First-principles data

Crystal  System  Method  Remark  Result
Pnma TiSi(110) on Pm-3m BaSnO3(110)  -  r2SCAN+rVV10 with HSE06 band edges  this method failed a lab check: a barrier's change between two metals on one substrate  n-type SBH -0.44 eV; p-type SBH 3.03 eV
Ge(001) contacted by PtGe  -  r2SCAN with HSE06 band edges  -  n-type SBH 0.774 eV; p-type SBH -0.122 eV
Si covered by a-Sc0.7Si0.3O1.65  -  r2SCAN with hybrid band edges  a learned potential made the glass; this method failed its lab check  conduction band offset (insulator minus the semiconductor) 2.138 eV; valence band offset (barrier for holes from the semiconductor into the insulator) 3.585 eV
substitutional Be on the Ga site at the As-terminated Al(001)/GaAs(001) interface  1.56×10¹⁴ per cm²  r2SCAN  the Fermi level reaches a band edge; an idealized interface; this method failed its lab check on Si and Ge  electron injection barrier at the contact 0.92 eV; p-type SBH 0.04 eV
YPt3(110) (Pm-3m) on CaB2O4(001) (Pbcn)  -  r2SCAN+rVV10 with HSE06 band edges  this method failed a lab check: a barrier's change between two metals on one substrate  n-type SBH 3.06 eV; p-type SBH 4.16 eV
Ni(100) (Fm-3m) on LiBr(100) (Fm-3m)  -  r2SCAN+rVV10 with HSE06 band edges  this method failed a lab check: a barrier's change between two metals on one substrate  n-type SBH 2.35 eV; p-type SBH 3.79 eV
CaGe on Si(110)  -  r2SCAN with HSE06 band edges  -  n-type SBH 0.74 eV; p-type SBH 0.38 eV
Ge(001) contacted by La2Ni3  -  r2SCAN with HSE06 band edges  this method failed its lab check  n-type SBH 0.43 eV; p-type SBH 0.22 eV